Calculated properties

Q: What does PBEsol+DMFT give for HfTiSSe₃ (P3m1)?
A: The largest lasting moment of a d shell in the paramagnet is 0.023 μB and the largest instantaneous moment of a d shell is 1.459 μB.

Task: estimate the r2SCAN+rVV10 result for AgHgSI (P2₁2₁2₁).
Answer: rms displacement at 298 K (S, a) 0.151 Å, rms displacement at 298 K (S, b) 0.182 Å, rms displacement at 298 K (S, c) 0.179 Å, rms displacement at 298 K (I, a) 0.174 Å, rms displacement at 298 K (I, b) 0.167 Å and rms displacement at 298 K (I, c) 0.178 Å

Task: estimate the r²SCAN result for La₁₂Co₆Sn (Im3̄).
Answer: log moment slope with log volume 3.52 and hydrostatic bulk modulus 38.6 GPa

Q: What does N12 give for Cd₂Hg₄S₃Se₃ (Cm) (-0.8% biaxial strain in the (100) plane)?
A: The volume is 27.1 Å³ per atom.

Q: What does r²SCAN give for the 119Sn Mössbauer effect in MgSn(AsO₄)₂ (C2/m)?
A: The isomer shift against CaSnO3 or SnO2 (Sn) is 0.01 mm/s, the quadrupole splitting (Sn) is 0.70 mm/s, the field gradient Vzz (Sn) is -8.29 ×10²¹ V/m² and the field gradient's asymmetry (Sn) is 0.32.

Task: estimate the r2SCAN+rVV10 result for BiKrF₇ (P2₁/c).
Answer: electrons per atom (filled shells, F 2p) 5.5 and band centre from the valence band top (filled shells, F 2p) -1.26 eV

Task: estimate the r²SCAN result for Hf₂Cr₃Fe (C2/m).
Answer: magnetisation 0.33 T and spin polarisation at Fermi level 26 %

Task: estimate the HSE06 result for the O(1s) photoemission peak of monoclinic Dy₂O₃.
Answer: binding energy from the valence band top 526.09 eV